Task: estimate the PET-OMAD-S (machine-learned potential) result for Al2PAs (Pmc21).
Answer: unit cell volume 173.0 Å³ and number of atoms in the cell 8

Task: estimate the r²SCAN+SOC result for TiVInC (P-6m2).
Answer: unit cell volume (Z = 2) 112.9 Å³

Q: What does DFT (PBEsol) give for Ti4S3O3 (C2)?
A: The unit cell volume (Z = 2) is 278.4 Å³.

Q: What does r2SCAN meta-GGA give for C15 LaRh2?
A: The unit cell volume is 447.6 Å³ and the number of formula units Z is 8.